{"compound": "orthorhombic Yb2InSn2", "space_group": "Cmmm", "method": "r2SCAN meta-GGA", "total spin moment [μB/formula unit]": 0.00}